KAl9O14 in P21/c by DFT-r2SCAN → theoretical minimum direct band gap 5.00 eV
Ag2ZnSiSe4 in I-4, Se vacancy by DFT-HSE06 → (2+/0) defect level above the top of the valence band 0.66 eV, (2+/0) defect level below the bottom of the conduction band 1.31 eV
Mg2Cd3STe4 in Imm2 by DFT-PBEsol (remark: doubtful: it relaxed to a cell whose proportions differ from the given one's by over 8%) → electron band mass 0.12 m0
AcISi in P-3m1, #164 by r2SCAN+rVV10 → Fermi-level DOS including spin-orbit effects 0.31 per eV per atom